Compound & System & Method & Remark & Result \\
\hline
orthorhombic Ir2Si(010)/cubic AlSb(110) contact & - & r²SCAN+rVV10 with HSE06 band edges & this method failed a lab check: a barrier's change between two metals on one substrate & n-type Schottky barrier 0.671 eV; p-type Schottky barrier 0.883 eV \\
amorphous Al0.6Mg0.4O1.11N0.12 on GaN & - & r²SCAN with hybrid band edges & a learned potential made the glass; this method failed a lab check: barrier for electrons & barrier height for electrons going from GaN to Al0.6Mg0.4O1.11N0.12 1.756 eV \\
CsCl-type NdHg(111)/trigonal GaPO4(0001) contact & - & r²SCAN+rVV10 with HSE06 band edges & this method failed a lab check: a barrier's change between two metals on one substrate; 4f levels left out & n-type Schottky barrier 1.61 eV; p-type Schottky barrier 5.10 eV \\
Cmcm TiSi2(010) on R3m InSe(0001) & - & r²SCAN+rVV10 with HSE06 band edges & this method failed a lab check: a barrier's change between two metals on one substrate & n-type Schottky barrier 0.00 eV; p-type Schottky barrier 1.12 eV \\
ScCu/AlN(10-10) & - & r²SCAN with HSE06 band edges & this method failed its lab check & n-type Schottky barrier 1.76 eV; p-type Schottky barrier 3.84 eV \\
TiAl on F-terminated diamond(111) & - & r²SCAN with HSE06 band edges & this method failed its lab check & n-type Schottky barrier 0.74 eV; p-type Schottky barrier 4.56 eV \\
Sc2O3/Si3Ge & - & r²SCAN with hybrid band edges & a learned potential made the glass; this method failed its lab check & barrier height for electrons going from Si3Ge to Sc2O3 1.84 eV; barrier height for holes going from Si3Ge to Sc2O3 3.022 eV \\
hexagonal Hf(10-10)/tetragonal Ba2HfS4(001) contact & - & r²SCAN+rVV10 with HSE06 band edges & this method failed a lab check: a barrier's change between two metals on one substrate & n-type Schottky barrier -0.827 eV; p-type Schottky barrier 2.45 eV \\
C49 ZrSi2(010)/tetragonal BaSrTi2O6(110) [perovskite (100)] contact & - & r²SCAN+rVV10 with HSE06 band edges & this method failed a lab check: a barrier's change between two metals on one substrate & n-type Schottky barrier 0.199 eV; p-type Schottky barrier 3.11 eV \\
Pd5In3/AlN(0001) & - & r²SCAN with HSE06 band edges & this method failed its lab check & n-type Schottky barrier 2.61 eV; p-type Schottky barrier 3.00 eV \\
Ni(111)/antifluorite-structured Na2O(110) stack & - & r²SCAN+rVV10 with HSE06 band edges & - & n-type Schottky barrier 0.949 eV \\
Al_Si substitutional impurity at the CoSi2(001)∥Si(001) interface, sevenfold-coordinated variant & 1.69×10¹⁴/cm² & DFT-HSE06 & another sort of site lies lower; an idealized interface; the same calculation in r2SCAN failed its lab check & electron barrier height 0.72 eV; SBH for holes 0.43 eV \\
Ba/CdZnTe2(001) & - & r²SCAN with HSE06 band edges & this method failed a lab check: a barrier's change between two contacts on one III–V crystal; this method failed a lab check: a barrier's change between two nitrides or other such compounds on Si or Ge & n-type Schottky barrier -0.13 eV; p-type Schottky barrier 1.60 eV \\
α2-Ti3Al(0001)/orthorhombic LaYO3(110) contact & - & r²SCAN+rVV10 with HSE06 band edges & this method failed a lab check: a barrier's change between two metals on one substrate & n-type Schottky barrier 1.84 eV; p-type Schottky barrier 4.52 eV \\
fluorite-type PrH2(111)/cubic GaSb(110) contact & - & r²SCAN+rVV10 with HSE06 band edges & this method failed a lab check: a barrier's change between two metals on one substrate; 4f levels left out & n-type Schottky barrier 0.411 eV; p-type Schottky barrier 0.203 eV \\
LaPt2/GaAs(110) & - & r²SCAN with HSE06 band edges & this method failed its lab check & n-type Schottky barrier 0.49 eV; p-type Schottky barrier 0.74 eV \\
Hf0.6La0.4O1.8/Si & - & r²SCAN with hybrid band edges & a learned potential made the glass; this method failed its lab check & barrier height for electrons going from Si to Hf0.6La0.4O1.8 1.727 eV; barrier height for holes going from Si to Hf0.6La0.4O1.8 2.992 eV \\
Ru(0001)/ZrSe2 monolayer & - & r²SCAN+rVV10 with HSE06 band edges & this method failed a lab check: a barrier's change between two contacts, against spectra & n-type Schottky barrier 0.338 eV; p-type Schottky barrier 0.704 eV \\
hexagonal Mg(0001)/tetragonal AuI(001) contact & - & r²SCAN+rVV10 with HSE06 band edges & this method failed a lab check: a barrier's change between two metals on one substrate & n-type Schottky barrier 0.96 eV; p-type Schottky barrier 1.14 eV \\
C2/m TaAs2(10-1) on F-43m YNiSb(110) & - & r²SCAN+rVV10 with HSE06 band edges & this method failed a lab check: a barrier's change between two metals on one substrate & n-type Schottky barrier 0.23 eV; p-type Schottky barrier 0.17 eV \\
Hf0.5Si0.5O1.22N0.52/4H-SiC & - & r²SCAN with hybrid band edges & a learned potential made the glass; this method failed a lab check: barrier for electrons & barrier height for electrons going from 4H-SiC to Hf0.5Si0.5O1.22N0.52 1.00 eV \\
Ta(110) on SiO2(001) (α-cristobalite structure) & - & r²SCAN+rVV10 with HSE06 band edges & - & n-type Schottky barrier 3.05 eV \\
cubic ThN(100)/tetragonal Cu2ZnGeSe4(001) contact & - & r²SCAN+rVV10 with HSE06 band edges & this method failed a lab check: a barrier's change between two metals on one substrate & n-type Schottky barrier 0.50 eV; p-type Schottky barrier 0.30 eV \\
orthorhombic SrSn(111)/monoclinic ZrSe3(001) contact & - & r²SCAN+rVV10 with HSE06 band edges & this method failed a lab check: a barrier's change between two metals on one substrate & n-type Schottky barrier 0.17 eV; p-type Schottky barrier 0.78 eV \\